DFT results

a-Co$_{0.4}$Fe$_{0.29}$Ta$_{0.05}$B$_{0.26}$ / r2SCAN (remark: a learned potential made the glass; this method failed its lab check) / vibrational thermal conductivity at 300 K 0.77 W/(m K)
a-Co$_{0.86}$Nb$_{0.14}$ / r2SCAN (remark: a learned potential made the glass; some cells are partly ordered; this method failed its lab check) / vibrational thermal conductivity at 300 K 0.92 W/(m K)
a-Co$_{0.39}$Fe$_{0.34}$B$_{0.22}$P$_{0.05}$ / r2SCAN (remark: a learned potential made the glass; this method failed its lab check) / vibrational thermal conductivity at 300 K 0.87 W/(m K)
amorphous Ni74B26 / r2SCAN (remark: a learned potential made the glass; this method failed its lab check) / vibrational thermal conductivity at 300 K 1 W/(m K)